Within PET-OMat-S (machine-learned potential), La₂YAlO₆ (space group P4/mmm) is found to have a unit-cell volume of 136.2 Å³ and a number of atoms in the cell of 10. ScHgZnAl (space group F-43m) was studied in PBEsol+SOC, where its cell volume V equals 283.3 Å³ and its number of atoms in the cell equals 16. Within r2SCAN+rVV10, MgIn₂SnSb₄ (space group I4̄2m) is found to have a unit cell volume of 552.2 Å³, a number of formula units Z of 2 and a volume per atom of 34.51 Å³. Cs₂UO₂Cl₄ (space group C2/m) was studied in MACE-MPA-0 (machine-learned potential), where its volume of the unit cell equals 568.0 Å³ and its number of formula units Z equals 2. Within PBEsol, Pd₅AuSn₃ (space group P6₃/mcm) is found to have a cell volume V (Z = 2) of 302.1 Å³. NbW₂AlC₂ (space group P6₃/mmc) was studied in PBEsol, where its unit cell volume equals 149.9 Å³, its number of formula units Z equals 2 and its volume per atom equals 12.49 Å³. Within r²SCAN, orthorhombic BaCl2 (space group Pnma) is found to have a volume of the conventional unit cell of 355.8 Å³ and a number of formula units Z of 4. Within MACE-MPA-0 (machine-learned potential), SrAg₄Ge₃ (space group P4/mmm) is found to have a cell volume V (Z = 1) of 172.2 Å³ and a volume per atom of 21.53 Å³.